| compound | space group | theory | remark | result |
|---|---|---|---|---|
| hexagonal ReFeAs | P-62m, #189 | r2SCAN | doubtful | unit cell volume (9 atoms) 118.2 Å³; volume per atom 13.14 Å³ |
| tetragonal Rb2MnPdCl6 | P4/mmm, #123 | r2SCAN+U | - | unit cell volume (Z = 1) 251.4 Å³ |
| monoclinic FrGaS2 | C2/c, #15 | HSE06 | - | unit cell volume (16 atoms) 533.0 Å³ |
| tetragonal ZnPtNi2N | P4/mmm, #123 | PBEsol | - | unit cell volume 55.81 Å³; number of formula units Z 1 |
| perovskite KNiF3 | - | HSE06 | - | unit cell volume (Z = 1) 65.40 Å³ |
| WMoB | P4/mbm | r2SCAN | - | unit cell volume 146.5 Å³; number of formula units Z 4 |
| orthorhombic Hf3AlN | Cmcm, #63 | r2SCAN | - | unit cell volume (20 atoms) 331.6 Å³ |
| tetragonal MgTiCu2 | P4/mmm, #123 | PET-OMat-S (machine-learned potential) | - | unit cell volume (Z = 1) 60.54 Å³; volume per atom 15.13 Å³ |
| In4GaP3As2 | Cm | PBEsol | - | unit cell volume 509.8 Å³; number of formula units Z 2 |
| cubic Sb2Ga2PAs3 | F-43m, #216 | PBEsol | - | unit cell volume 1742 Å³; number of formula units Z 8; volume per atom 27.22 Å³ |
| tetragonal CoInGe | P4/nmm, #129 | r2SCAN | - | unit cell volume 99.16 Å³; number of formula units Z 2 |
| CdInPS | R3m | r2SCAN | - | unit cell volume (hexagonal axes) 307.4 Å³; number of formula units Z 3 |
| orthorhombic HfVB2 | Amm2, #38 | PBEsol | - | unit cell volume (8 atoms) 86.40 Å³ |
| trigonal VSn2Se6 | P-3m1, #164 | PBE+D3(BJ) | - | unit cell volume (Z = 1) 210.0 Å³ |
| monoclinic Hf2Zr2Ni2In5 | P2/m, #10 | r2SCAN | - | unit cell volume 221.3 Å³; number of atoms in the cell 11 |
| hexagonal Ca3Tm | P6_3/mmc, #194 | PBE | - | unit cell volume 306.6 Å³; number of atoms in the cell 8; volume per atom 38.33 Å³ |
| TiMoN | P4/nmm | r2SCAN | - | unit cell volume (6 atoms) 70.68 Å³ |
| CaZrHf2O7 | C2 | r2SCAN+rVV10 | - | unit cell volume 332.8 Å³; number of formula units Z 2; volume per atom 15.13 Å³ |
| spinel Mg2GeO4 | - | TM | - | unit cell volume 564.0 Å³; number of formula units Z 8; volume per atom 10.07 Å³ |
| tetragonal TlInSe2 | - | revPBE | - | unit cell volume (16 atoms) 506.6 Å³ |
| Zr4PtGa | I422 | PET-OMat-S (machine-learned potential) | - | unit cell volume (Z = 2) 245.6 Å³; volume per atom 20.47 Å³ |
| rhombohedral ZnSnN2 | R3m, #160 | PBEsol | - | unit cell volume (hexagonal axes) 162.4 Å³; number of atoms in the cell 12; volume per atom 13.53 Å³ |
| Ti3WC2N2 | R-3m | GFN1-xTB (tight binding) | - | unit cell volume (hexagonal axes) 223.9 Å³; number of formula units Z 3 |
| cubic Ca2Si | Fm-3m, #225 | LDA | - | unit cell volume (12 atoms) 345.0 Å³ |